Simulation summary

Task: estimate the r²SCAN+rVV10 result for AgAuPt2 [R-3m].
Answer: volume of the unit cell (hexagonal axes) 191.3 Å³ and number of atoms in the cell 12

Task: estimate the r2SCAN meta-GGA result for Ga2SeY2 [R-3m].
Answer: unit-cell volume (hexagonal axes, 15 atoms) 334.9 Å³

Q: What does optB88-vdW give for Pb2ZnSe3 [I4/mmm]?
A: The conventional cell volume (Z = 2) is 325.2 Å³.

Q: What does DFT (PBE) give for HgO2Pb [R-3m]?
A: The volume of the unit cell (hexagonal axes, 12 atoms) is 265.4 Å³.

Task: estimate the DFT (PBEsol) result for GeSeSnTe [R3m].
Answer: cell volume V (hexagonal axes) 316.4 Å³ and number of formula units Z 3

Q: What does r2SCAN meta-GGA give for Co2Ge2La3 [Immm]?
A: The volume of the conventional unit cell is 333.6 Å³, the number of atoms in the cell is 14 and the volume per atom is 23.83 Å³.

Q: What does HSE06 hybrid DFT give for chalcopyrite magnesium germanium arsenide?
A: The cell volume V (16 atoms) is 395.2 Å³.

Task: estimate the r2SCAN meta-GGA result for B2CaCo2 [Cccm].
Answer: unit cell volume (40 atoms) 483.6 Å³